First-principles data

When Rh3Pb2S2 (R-3m, No. 166) is calculated with DFT (r2SCAN), the total magnetic moment is 0.00 μB per formula unit.